cesium zinc bismuth phosphide Cs₂Zn₂BiP (P6̄m2) | r²SCAN | volume of the conventional unit cell 204.3 Å³ | number of formula units Z 1
V2AlC MAX phase (P63/mmc) | GGA-PBEsol | volume of the conventional unit cell 93.46 Å³ | number of atoms in the cell 8 | volume per atom 11.68 Å³